Calculated properties

When InPdPr in #189 is calculated with r2SCAN meta-GGA, the energy above the convex hull is 0.0 meV per atom, the electronic DOS g(E$_{F}$) is 0.90 per eV per atom, the bare Sommerfeld coefficient is 6.33 mJ/(mol K²) and the mass per unit volume is 8.50 g/cm^3.
When Ga$_{2}$Ag$_{9}$Mg in #123 is calculated with r2SCAN meta-GGA, the energy above the convex hull is 25 meV per atom, the E$_{coh}$ per atom is 2.80 eV/atom, the electronic DOS g(E$_{F}$) is 0.28 per eV per atom, the bare Sommerfeld coefficient is 7.8 mJ/(mol K²) and the mass per unit volume is 9.18 g/cm^3.
We ran r2SCAN meta-GGA on SrAu2Ga in R-3m and found that its energy above the convex hull is 87 meV per atom, its E$_{coh}$ per atom is 3.48 eV/atom, its electronic DOS g(E$_{F}$) is 0.40 per eV per atom, its bare Sommerfeld coefficient is 3.80 mJ/(mol K²), its mass per unit volume is 9.65 g/cm^3 and its formation energy with SOC is -0.622 eV/atom.
When ZnNi$_{2}$FeC in #123 is calculated with r2SCAN meta-GGA, the energy above the convex hull is 147 meV per atom, the E$_{coh}$ per atom is 4.61 eV/atom, the electronic DOS g(E$_{F}$) is 0.35 per eV per atom, the bare Sommerfeld coefficient is 4.10 mJ/(mol K²) and the mass per unit volume is 7.82 g/cm^3.
When LaCo2Zn2 in C2/m is calculated with r2SCAN meta-GGA, the energy above the convex hull is 157 meV per atom, the E$_{coh}$ per atom is 3.35 eV/atom, the electronic DOS g(E$_{F}$) is 0.51 per eV per atom, the bare Sommerfeld coefficient is 6.00 mJ/(mol K²) and the mass per unit volume is 7.00 g/cm^3.
We ran r2SCAN meta-GGA on GaZn$_{2}$SrSi in #107 and found that its energy above the convex hull is 0.0 meV per atom, its E$_{coh}$ per atom is 2.85 eV/atom, its electronic DOS g(E$_{F}$) is 0.23 per eV per atom, its bare Sommerfeld coefficient is 2.75 mJ/(mol K²) and its mass per unit volume is 5.40 g/cm^3.
We ran r2SCAN meta-GGA on In$_{3}$PtRhTi$_{3}$ in #174 and found that its energy above the convex hull is 2 meV per atom, its E$_{coh}$ per atom is 4.64 eV/atom, its electronic DOS g(E$_{F}$) is 0.47 per eV per atom, its bare Sommerfeld coefficient is 8.80 mJ/(mol K²), its mass per unit volume is 9.15 g/cm^3 and its formation energy with SOC is -0.595 eV/atom.
We ran r2SCAN meta-GGA on Al$_{6}$Ag$_{4}$Ca in #187 and found that its energy above the convex hull is 38 meV per atom, its E$_{coh}$ per atom is 3.34 eV/atom, its electronic DOS g(E$_{F}$) is 0.32 per eV per atom, its bare Sommerfeld coefficient is 8.4 mJ/(mol K²) and its mass per unit volume is 5.22 g/cm^3.
When GaZn$_{2}$Ag$_{2}$ in #15 is calculated with r2SCAN meta-GGA, the energy above the convex hull is 39 meV per atom, the E$_{coh}$ per atom is 2.31 eV/atom, the electronic DOS g(E$_{F}$) is 0.23 per eV per atom, the bare Sommerfeld coefficient is 2.65 mJ/(mol K²) and the mass per unit volume is 8.77 g/cm^3.
When Al$_{4}$SrBa in #44 is calculated with r2SCAN meta-GGA, the energy above the convex hull is 12 meV per atom, the E$_{coh}$ per atom is 3.32 eV/atom, the electronic DOS g(E$_{F}$) is 0.13 per eV per atom, the bare Sommerfeld coefficient is 1.80 mJ/(mol K²) and the mass per unit volume is 3.51 g/cm^3.
When Sn$_{2}$AgTe$_{4}$ in #166 is calculated with r2SCAN+rVV10, the energy above the convex hull is 4 meV per atom, the E$_{coh}$ per atom is 3.07 eV/atom, the electronic DOS g(E$_{F}$) is 0.31 per eV per atom, the bare Sommerfeld coefficient is 5.11 mJ/(mol K²), the mass per unit volume is 6.88 g/cm^3 and the formation energy with SOC is -0.196 eV/atom.
When Zn$_{5}$Y in #191 is calculated with r2SCAN meta-GGA, the energy above the convex hull is 0.0 meV per atom, the E$_{coh}$ per atom is 2.26 eV/atom, the electronic DOS g(E$_{F}$) is 0.30 per eV per atom, the bare Sommerfeld coefficient is 4.20 mJ/(mol K²) and the mass per unit volume is 6.95 g/cm^3.
We ran r2SCAN meta-GGA on ZnCuLa$_{3}$ in #63 and found that its energy above the convex hull is 39 meV per atom, its E$_{coh}$ per atom is 3.60 eV/atom, its electronic DOS g(E$_{F}$) is 0.93 per eV per atom, its bare Sommerfeld coefficient is 10.90 mJ/(mol K²) and its mass per unit volume is 6.49 g/cm^3.
When Ga$_{2}$AuLa$_{5}$ in #140 is calculated with r2SCAN meta-GGA, the energy above the convex hull is 40 meV per atom, the E$_{coh}$ per atom is 4.16 eV/atom, the electronic DOS g(E$_{F}$) is 0.92 per eV per atom, the bare Sommerfeld coefficient is 17.28 mJ/(mol K²), the mass per unit volume is 7.16 g/cm^3 and the formation energy with SOC is -0.574 eV/atom.
When YLa$_{2}$S$_{3}$ in #139 is calculated with r2SCAN meta-GGA, the energy above the convex hull is 30 meV per atom, the E$_{coh}$ per atom is 5.83 eV/atom, the electronic DOS g(E$_{F}$) is 0.54 per eV per atom, the bare Sommerfeld coefficient is 7.62 mJ/(mol K²) and the mass per unit volume is 5.32 g/cm^3.
We ran r2SCAN meta-GGA on Al$_{4}$Ta$_{2}$Sc in #139 and found that its energy above the convex hull is 25 meV per atom, its E$_{coh}$ per atom is 5.29 eV/atom, its electronic DOS g(E$_{F}$) is 0.35 per eV per atom, its bare Sommerfeld coefficient is 5.81 mJ/(mol K²), its mass per unit volume is 6.92 g/cm^3 and its formation energy with SOC is -0.393 eV/atom.